Calculated properties

wurtzite BeO (P6_3mc)
functional: r2SCAN
formation energy: -2.97 eV per atom
expt.: formation enthalpy = -610.9 kJ/mol (hexagonal, 293 K)